Simulation summary

Crystal & Space group & Theory & Size of the spin polarisation at Fermi level [%] \\
\hline
CaFeN & P42/mmc & r2SCAN & 0.0 \\